DFT results

According to HSE06, Ag7CuAl8O16 (P-6m2) has a magnetic moment per formula unit of 0.00 μB.

According to r2SCAN, Ce5PuP6 (C2/m) has a magnetic moment per formula unit of 0.00 μB.

At the r²SCAN+rVV10 level, Mg4S5O18 (P-1) shows a magnetic moment per formula unit of 0.00 μB.

At the PBEsol level, C14 Laves phase NbFe2 (P63/mmc) (remark: doubtful) shows a magnetic moment per formula unit of 0.42 μB.

At the SOGGA11 level, Fe2BiO (I41/amd) shows a magnetic moment per formula unit of 0.00 μB.

According to PBE, BaEu3O4 (Pm-3m) (remark: another spin order may be lower) has a magnetic moment per formula unit of 20.97 μB.

At the r²SCAN+rVV10 level, Ge4Te3Se (R3m) shows a magnetic moment per formula unit of 0.00 μB.

According to r²SCAN+rVV10, delafossite CuScO2 (R-3m) has a magnetic moment per formula unit of 0.00 μB.

At the PBEsol+SOC level, CoPt (P-3m1) (remark: other calculations of this phase find no net moment) shows a magnetic moment per formula unit of 2.06 μB.

According to r²SCAN+rVV10, Cd4Sb3As (P21) has a magnetic moment per formula unit of 0.00 μB.

According to r2SCAN, Cu3BS4 (I-42m) has a magnetic moment per formula unit of 0.00 μB.

According to r²SCAN+rVV10, Zn2Sn2SbAs3 (C2) has a magnetic moment per formula unit of 0.00 μB.

At the r2SCAN level, PrBi7Zr6O24 (P1) (remark: 4f moments left out) shows a magnetic moment per formula unit of 0.00 μB.

According to WC, MoO2 (Pa-3) (remark: another spin order may be lower) has a magnetic moment per formula unit of 1.82 μB.

At the PBEsol level, Ti5Cr (P-62m) (remark: another spin order may be lower) shows a magnetic moment per formula unit of 1.74 μB.

According to r²SCAN+rVV10, CsAg3Hg2SnAs4Te2Se10 (C2) has a magnetic moment per formula unit of 0.00 μB.

According to HSE03, RuGaCl6 (R-3) (remark: another spin order may be lower) has a magnetic moment per formula unit of 1.00 μB.

At the PBE level, TiBiFe2O6 (R3) shows a magnetic moment per formula unit of 0.07 μB.

At the r2SCAN level, Ce2MgOs (P4/mmm) shows a magnetic moment per formula unit of 1.0 μB.

At the r²SCAN+U+rVV10 level, monoclinic NaMnO2 shows a magnetic moment per formula unit of 0.00 μB.

At the r²SCAN+U level, CaFeSi2O6 hedenbergite shows a magnetic moment per formula unit of 0.00 μB.

At the PBEsol level, Pu2Rh2In (P4/mbm) shows a magnetic moment per formula unit of 9.82 μB.

At the HSE06 level, Y2ErAuZn2 (P-3m1) (remark: another spin order may be lower) shows a magnetic moment per formula unit of 3.16 μB.

At the PBEsol level, Mn2FeAs (F-43m) (remark: other calculations of this phase find no net moment) shows a magnetic moment per formula unit of 3.00 μB.